Computed values

With r2SCAN meta-GGA, we obtain for Ru2MnGa (P4/mmm, #123) a colour parameter L* of 76, a CIE 1976 a* coordinate of 2, a CIELAB b* (+ yellow, − blue) of -2 and a C*_ab of 2.
Calculations on Pb(Si) (site 1 of 3) in Y2Ir3Si5 (C2/c, #15) (1 out of 20) with PET-OMAD-S (machine-learned potential) yield an energy of substitution of 2.8 eV.